[r²SCAN+rVV10] RbCaAs (P4/nmm), at 300 K: lattice thermal conductivity within one 100 nm grain (a) = 1.8 W/(m K), lattice thermal conductivity within one 100 nm grain (b) = 1.8 W/(m K), lattice thermal conductivity within one 100 nm grain (c) = 0.76 W/(m K)
[r2SCAN] MgPtTeO6 (P42nm), at 600 K: lattice thermal conductivity within one 100 nm grain (a) = 7.2 W/(m K), lattice thermal conductivity within one 100 nm grain (b) = 7.2 W/(m K), lattice thermal conductivity within one 100 nm grain (c) = 8.2 W/(m K)